First-principles data

When CaPd₅In₂ (space group No. 139) is calculated with DFT (r2SCAN), the shear modulus of elasticity is 33.9 GPa, the Young's modulus is 92.5 GPa, the Poisson's ratio (μ) is 0.36, the mass density is 9.54 g/cm^3, the bulk modulus under hydrostatic loading is 113 GPa and the universal elastic anisotropy (AU) is 2.8.
We ran MACE-MPA-0 (machine-learned potential) on RbICl (space group Cmcm) (remark: doubtful: the cell and its end members may not have kept one structure) and found that its ΔH_mix relative to RbCl₂ (I4/mmm) and RbI₂ (I4/mmm) is -30.88 meV atom⁻¹.